Calculated properties

## K2TlAc3Se6 (space group C2/m)
r2SCAN+rVV10 results
conventional cell volume: 813.4 Å³
number of atoms in the cell: 24